r2SCAN+rVV10 gives Mo3Te2S4 in P3m1 an interband onset of 0.95 eV, a sunlight absorbed by an opaque piece of 60 %, a daylight through a 10 nm film of 32 %, a width of hyperbolic range of 0.00 eV and a mean interband ε2 from 800 to 2500 nm of 2.5.

r²SCAN gives hexagonal AgAuIn2O4 in P-6m2 an interband onset of 3.08 eV, a sunlight absorbed by an opaque piece of 81 %, a daylight through a 10 nm film of 90 %, a width of hyperbolic range of 0.00 eV and a mean interband ε2 from 800 to 2500 nm of 0.01.